Q: What does SevenNet-0 (machine-learned potential) give for In₂MgSb in Cm, No. 8?
A: The unit cell volume (Z = 2) is 216.6 Å³ and the volume per atom is 27.07 Å³.

Task: estimate the DFT (LDA) result for BiNS₂F₆ in Cmmm, No. 65 (remark: doubtful: it relaxed to a cell whose proportions differ from the given one's by over 8%).
Answer: unit cell volume (20 atoms) 299.9 Å³

Task: estimate the vdW-DF2 result for SrMg5 in P6/mmm.
Answer: unit cell volume (Z = 1) 168.0 Å³

Q: What does DFT-r2SCAN give for Sc6Ge2SiS3 in C2/m?
A: The unit cell volume (24 atoms) is 465.4 Å³.